First-principles data

compound  symmetry  method  reflectance dip wavelength [nm]  dip reflectance [%]
Er₅Si₃C  P6₃/mcm  r²SCAN  660  41
PtSr₂Si₃  P6/mmm  r²SCAN  650  33
Ga₃Ni₂Mg₄  C2/m  r²SCAN  520  53
La2Mo2N5  P4/mmm  r²SCAN  700  35
Ru₃MnZr₄  P4/mmm  r²SCAN  420  47
NiPdAl2  P4/mmm  r²SCAN  570  26
InPt₂Y  Amm2  r²SCAN  490  46
Ru₄TaZr₅  P4/mmm  r²SCAN  400  49
ScCu2Zn10  Fmmm  r²SCAN  530  56
Ti₃CSbN  P3̄m1  r²SCAN  400  41
ordered Zr₀.₅Ti₀.₅Zn₃  P6̄m2  r²SCAN  600  47
In₄Mo  Im3̄m  r²SCAN  480  44
Sc3NiPd2Sn3  P-62m  r²SCAN  440  47
Sr2Ca2Zn  I4/mmm  r²SCAN  460  44
BaAu3Ga4  P4/mmm  r²SCAN  740  67
Pt₂Y₅As  I4/mcm  r²SCAN  470  34